formula; space group; theory; result
cubic Laves phase ScIr2; -; BLYP; unit cell volume (Z = 8) 422.4 Å³
ScNi3H; Pm-3m; DFT (PBEsol); cell volume (Z = 1) 50.50 Å³
SrCa2Al2As4; C2/m; HISS; cell volume (Z = 2) 477.1 Å³
rock-salt NbC; Fm-3m; optB86b-vdW; unit cell volume (8 atoms) 89.40 Å³
Pb6STe5; P-3m1; DFT-LDA; unit cell volume (Z = 1) 368.1 Å³
ZrTiIr; Imma; r2SCAN meta-GGA; "cell volume (12 atoms) 210.0 Å³; volume per atom 17.50 Å³"
(H3O)BPO4(OH)·3H2O; P1; r2SCAN+rVV10; "unit cell volume 158.1 Å³; number of atoms in the cell 21"
KTlBr2; P4/mmm; DFT-LDA; "cell volume 130.9 Å³; number of formula units Z 1"
Sr3In9Al2; Immm; r2SCAN meta-GGA; "cell volume (28 atoms) 758.5 Å³; volume per atom 27.09 Å³"
FePtCu; Imm2; EAM (force field); "conventional cell volume 72.69 Å³; number of formula units Z 2"
TiW5; C2/m; DFT-LDA; cell volume V (12 atoms) 183.6 Å³
Ca2ScTaO6; P4/mmm; WC; "unit cell volume 127.4 Å³; number of atoms in the cell 10"
ScNbMo2; P2/m; DFT (PBEsol); unit cell volume (4 atoms) 67.26 Å³
Nb2PtNi; Cmmm; r2SCAN meta-GGA; "volume of the conventional unit cell 121.3 Å³; number of atoms in the cell 8"
Cs2LiLuBr6; Fm-3m; r2SCAN+rVV10; conventional cell volume (40 atoms) 1287 Å³
GeSeTe; Pmm2; rVV10; unit-cell volume (Z = 1) 89.05 Å³
SnGe4; R-3m; GFN1-xTB (tight binding); "cell volume (hexagonal axes) 777.3 Å³; number of formula units Z 6"
CdInCl3; Pnma; r2SCAN+rVV10; conventional cell volume (20 atoms) 514.4 Å³
CdZn7O8; P3m1; r2SCAN meta-GGA; "unit-cell volume 198.3 Å³; number of formula units Z 1"
RbSrCO3F; P-6m2; MS0; "cell volume 118.3 Å³; number of formula units Z 1"
scheelite-type HfSiO4; I41/a; PET-OMat-S (machine-learned potential); volume of the conventional unit cell (Z = 4) 237.0 Å³
CoNi3Si4; P21/m; r2SCAN meta-GGA; cell volume (16 atoms) 188.8 Å³
Nd2ThO4Te; P4/mmm; HSE06 hybrid DFT; "unit cell volume 148.6 Å³; number of atoms in the cell 8; volume per atom 18.58 Å³"
Y4Se3SCl4; Fmm2; rVV10; "unit-cell volume 1360 Å³; number of atoms in the cell 48"